formula, space group, system, method, result
MgAgGaTe3, Cm, -, PET-OMat-S (machine-learned potential), lowest optical phonon at the zone centre (negative if imaginary) 32.10 cm⁻¹
TiPtPd2, P4/mmm, at the lattice parameters of HfPtPd2, PBEsol, resistivity from phonons at 300 K (in the basal plane) 15.23 μΩ cm; resistivity from phonons at 300 K (along c) 14.96 μΩ cm; electron-phonon coupling constant λ 0.079; electrons' mean free path at 300 K 39.74 nm
La2AgAlTe5, Cmc21, -, r²SCAN+rVV10, mean electron effective mass 0.70 m_e
CaY2Te3, P-3m1, -, r²SCAN+rVV10, density 5.58 g/cm³; energy above competing phases 19 meV/atom; cohesive energy 4.74 eV/atom; states at Fermi level 0.39 per eV per atom
Y2Cr4Ga3N3, C2/c, -, r²SCAN shifted to the HSE06 gap, refractive index at 589 nm (at 3° from c) 4.08; refractive index at 589 nm (along b) 4.20; refractive index at 589 nm (nearly perpendicular to the bc plane) 4.36
CsLiZnO2, I-4m2, -, Boltzmann equation in r²SCAN+rVV10, "share of the lattice thermal conductivity that is tunnelling between modes at 300 K by the Boltzmann equation in r2SCAN 2.51 %; ratio of the best direction's lattice thermal conductivity to the worst's at 300 K by the Boltzmann equation in r2SCAN 3.58; lattice thermal conductivity in its worst direction at 300 K by the Boltzmann equation in r2SCAN 2.23 W/(m K); mean width of the phonons, as a share of their frequency, at 300 K by the Boltzmann equation in r2SCAN 2.70 %; mean lattice thermal conductivity at 300 K by the Boltzmann equation in r2SCAN 6.07 W/(m K); mean lattice thermal conductivity in r2SCAN with dispersion forces at 300 K in grains of 50 nm 4.3 W/(m K)"
PrAsSe, P4/nmm, -, r2SCAN, reflectance (450 nm) 21 %; reflectance (550 nm) 32 %; reflectance (633 nm) 54 %; reflectance (650 nm) 56 %
La2SiO5, C2/c, "N on O's site, site 8f at 0.12 0.22 0.31, in the growth that favours it most", r²SCAN with HSE06 band edges, formation energy with Fermi level in mid gap 1.27 eV
Zr2ZnIn3, Cmmm, -, r2SCAN, density 7.87 g/cm³; energy above competing phases 3 meV/atom; cohesive energy 3.74 eV/atom; states at Fermi level 0.41 per eV per atom
Co3In2B2, Cmmm, -, HSE06, net magnetic moment 0.5 μB/atom
V2WRu, Fm-3m, -, r2SCAN, plasma frequency 3.56 eV; rms Fermi velocity 4.54 ×10⁵ m/s; resistivity times mean free path 19.6 ×10⁻¹⁶ Ω m²
K3InSe3, C2/m, -, r²SCAN+rVV10, mean Bader charge (K) 0.81 e; mean Bader charge (In) 1.07 e; mean Bader charge (Se) -1.17 e
CaCoF4, Cmmm, -, r²SCAN+U, electron density of states mass 49 m_e; effective density of conduction states at 300 K 8.7e+21 per cm³; distance to the next conduction band of its spin 0.81 eV; hole mass 33 m_e; hole density of states mass 16 m_e; effective density of valence states at 300 K 1.6e+21 per cm³
LaAlO3, Cmcm, "Si on Al's site, site 8g at 0.13 0.79 0.25", HSE06, transition level above valence band (+1/-1) 5.58 eV; transition level below conduction band (+1/-1) 0.51 eV
Hf4Co2IrCu, R-3m, -, r2SCAN, mean Bader basin volume (Hf) 13.9 Å³; mean Bader basin volume (Co) 17.3 Å³; mean Bader basin volume (Ir) 25.1 Å³; mean Bader basin volume (Cu) 17.2 Å³
AuMgBi, P3m1, -, PBEsol, volume 23 Å³/atom